Calculated properties

When Mn₃Ga₂Ge (space group Amm2) is calculated with r2SCAN, the ρ_calc is 6.43 g/cc, the energy above the lowest-energy combination of other phases is 120 meV atom⁻¹, the cohesive energy of the solid is 3.30 eV/atom and the DOS(E_F) is 0.41 per eV per atom.
When YClAt₂ (space group R3m) is calculated with HSE06+D3, the ρ_calc is 6.160 g/cc, the average distance from each atom to its closest neighbor is 3.063 Å, the lattice parameter a is 4.642 Å, the c-axis lattice parameter is 23.59 Å and the mean distance d_avg of the 3 nearest atoms from the Y site is 2.680 Å.
We ran r2SCAN+rVV10 on TlCl (space group Pnma) and found that its ρ_calc is 6.73 g/cc, its energy above the lowest-energy combination of other phases is 18 meV atom⁻¹ and its cohesive energy of the solid is 3.01 eV/atom. In the lab, TlCl (CsCl type (B2), Pm-3m) shows a density of 7 g/cm³. In the lab, TlCl (Pm-3m) shows a cohesive energy of 2.6 eV per atom.
When RuTeSe (space group P2/m) is calculated with r2SCAN, the ρ_calc is 8.123 g/cc, the average distance from each atom to its closest neighbor is 2.543 Å, the lattice parameter a is 5.162 Å, the lattice parameter b is 3.914 Å, the c-axis lattice parameter is 6.235 Å and the angle β between the conventional lattice vectors a and c is 92.98 °.
We ran r2SCAN on MgNiCu (space group Imma) and found that its ρ_calc is 6.06 g/cc, its energy above the lowest-energy combination of other phases is 14 meV atom⁻¹, its cohesive energy of the solid is 3.55 eV/atom and its DOS(E_F) is 0.53 per eV per atom.
We ran r2SCAN on TlNbO3 (space group P4mm) and found that its ρ_calc is 7.12 g/cc and its cohesive energy of the solid is 5.68 eV/atom.
We ran r2SCAN on DyBi2O4Cl (space group P4/mmm) and found that its ρ_calc is 8.44 g/cc and its energy above the lowest-energy combination of other phases is -78 meV atom⁻¹.
We ran r2SCAN on CeY11Co35GaB24 (space group Amm2) and found that its ρ_calc is 7.46 g/cc, its cohesive energy of the solid is 5.47 eV/atom and its DOS(E_F) is 0.20 per eV per atom.
We ran PBEsol on Co2Cu4AgMg (space group Pmm2) and found that its ρ_calc is 8.347 g/cc, its average distance from each atom to its closest neighbor is 2.519 Å, its lattice parameter a is 2.629 Å, its lattice parameter b is 3.536 Å, its c-axis lattice parameter is 10.79 Å and its mean distance d_avg of the 12 nearest atoms from the Mg site is 2.658 Å.
When BiAlRuTe₅ (space group Pnma) is calculated with r2SCAN+rVV10, the ρ_calc is 6.46 g/cc, the energy above the lowest-energy combination of other phases is 113 meV atom⁻¹ and the cohesive energy of the solid is 3.48 eV/atom.
When glassy B₂₇Fe₆₄Hf₉ is calculated with r2SCAN (remark: a learned potential made the glass), the density d is 8.37 g/cc.
We ran r2SCAN+rVV10 on Ca₃SnSe₄ (space group P4/mmm) and found that its ρ_calc is 4.40 g/cc, its energy above the lowest-energy combination of other phases is 22 meV atom⁻¹ and its cohesive energy of the solid is 4.47 eV/atom.
We ran r2SCAN+rVV10 on Ti₀.₆₃Hf₀.₃₇O₂ glass (remark: a learned potential made the glass) and found that its volumetric mass density is 6.106 g/cc, its E is 126.106 GPa, its average coordination number of the cations is 5.910, its bond length (mean) is 2.004 Å and its ΔE_f is -3.448 eV/atom.
We ran r2SCAN+rVV10 on As₂S₅ (space group Fdd2) and found that its ρ_calc is 2.73 g/cc, its energy above the lowest-energy combination of other phases is 39 meV atom⁻¹ and its cohesive energy of the solid is 3.16 eV/atom.
When CrRh₇ (space group Fm-3m) is calculated with r2SCAN, the ρ_calc is 11.73 g/cc, the energy above the lowest-energy combination of other phases is -14 meV atom⁻¹, the cohesive energy of the solid is 5.29 eV/atom and the DOS(E_F) is 1.01 per eV per atom.
When K₂PbBr₄ (space group C2/m) is calculated with HSE06, the ρ_calc is 3.850 g/cc, the average distance from each atom to its closest neighbor is 3.129 Å, the lattice parameter a is 15.07 Å, the lattice parameter b is 4.384 Å, the c-axis lattice parameter is 9.287 Å and the angle β between the conventional lattice vectors a and c is 121.8 °.
When TaNbV₂C₂ (space group P3m1) is calculated with r2SCAN, the ρ_calc is 8.903 g/cc, the average distance from each atom to its closest neighbor is 2.090 Å, the lattice parameter a is 3.014 Å, the c-axis lattice parameter is 9.480 Å and the mean distance d_avg of the 3 nearest atoms from the V site is 2.045 Å.
We ran r2SCAN on Ti₆IrCu (space group Pmna) and found that its ρ_calc is 7.23 g/cc, its energy above the lowest-energy combination of other phases is 14 meV atom⁻¹, its cohesive energy of the solid is 5.23 eV/atom and its DOS(E_F) is 0.82 per eV per atom.
When Si₀.₅₄Al₀.₂₅B₀.₁₄Ti₀.₀₇O₁.₈₀₅ glass is calculated with r2SCAN+rVV10 (remark: a learned potential made the glass), the density d is 2.36 g/cc.
When NaMnTe₂ (space group Pc) is calculated with r2SCAN, the ρ_calc is 4.48 g/cc, the energy above the lowest-energy combination of other phases is 167 meV atom⁻¹, the cohesive energy of the solid is 2.80 eV/atom and the DOS(E_F) is 0.17 per eV per atom. In experiments on NaMnTe2 (P3m1), the density is 4.068 g/cm³ (single crystal, X-ray density, single-crystal X-ray diffraction).
We ran r2SCAN+rVV10 on Zn₀.₅₈Ga₀.₃₂Si₀.₁O₁.₂₆ glass (remark: a learned potential made the glass) and found that its volumetric mass density is 5.006 g/cc, its E is 92.828 GPa, its average coordination number of the cations is 4.294, its bond length (mean) is 1.919 Å and its ΔE_f is -1.898 eV/atom.
When FeCuC (space group P3m1) is calculated with r2SCAN, the ρ_calc is 6.73 g/cc, the energy above the lowest-energy combination of other phases is 119 meV atom⁻¹, the cohesive energy of the solid is 5.27 eV/atom and the DOS(E_F) is 0.38 per eV per atom.
When Sc₂ReSi₂ (space group C2/m) is calculated with r2SCAN, the ρ_calc is 6.28 g/cc, the energy above the lowest-energy combination of other phases is 37 meV atom⁻¹, the cohesive energy of the solid is 5.71 eV/atom and the DOS(E_F) is 0.45 per eV per atom.
We ran r2SCAN+rVV10 on Ta₀.₅₄Lu₀.₃₅Al₀.₁₁O₂.₀₄ glass (remark: a learned potential made the glass) and found that its volumetric mass density is 8.134 g/cc, its E is 116.204 GPa, its average coordination number of the cations is 5.970, its bond length (mean) is 2.073 Å and its ΔE_f is -3.310 eV/atom.
When Sn₇O₈ (space group F-43m) is calculated with r2SCAN, the ρ_calc is 4.96 g/cc, the energy above the lowest-energy combination of other phases is 104 meV atom⁻¹ and the cohesive energy of the solid is 4.39 eV/atom.
When Ga₃SbAs₂ (space group Imm2) is calculated with r2SCAN+rVV10, the ρ_calc is 5.46 g/cc, the energy above the lowest-energy combination of other phases is 21 meV atom⁻¹ and the cohesive energy of the solid is 3.34 eV/atom.
We ran r2SCAN+U on BaFeTeO₆ (space group P312) and found that its ρ_calc is 5.14 g/cc and its energy above the lowest-energy combination of other phases is 13 meV atom⁻¹.
We ran r2SCAN+rVV10 on As₂₆Sb₃₁Se₃₂Te₁₁ glass (remark: a learned potential made the glass) and found that its volumetric mass density is 5.282 g/cc, its E is 20.620 GPa, its average coordination number Z is 2.710, its bond length (mean) is 2.652 Å and its ΔE_f is -0.037 eV/atom.
We ran r2SCAN+rVV10 on Ga₃AlSe₄ (space group P6₃mc) and found that its ρ_calc is 4.65 g/cc, its energy above the lowest-energy combination of other phases is 17 meV atom⁻¹ and its cohesive energy of the solid is 3.67 eV/atom.
We ran r2SCAN+rVV10 on In₁₆P₁₂Te₇₂ glass (remark: a learned potential made the glass) and found that its volumetric mass density is 5.475 g/cc, its E is 21.561 GPa, its average coordination number Z is 2.830, its bond length (mean) is 2.778 Å and its ΔE_f is -0.043 eV/atom.
We ran r2SCAN on BaAlRhO₄ (space group R-3) and found that its ρ_calc is 5.24 g/cc, its energy above the lowest-energy combination of other phases is 110 meV atom⁻¹ and its cohesive energy of the solid is 5.55 eV/atom.
When Hf₂Ti₂Te₃Se₃ (space group Pm) (1 + 1 superlattice) is calculated with PBEsol, the ρ_calc is 7.798 g/cc, the average distance from each atom to its closest neighbor is 2.637 Å, the lattice parameter a is 6.620 Å, the lattice parameter b is 3.680 Å, the c-axis lattice parameter is 9.755 Å and the angle β between the conventional lattice vectors a and c is 106.1 °.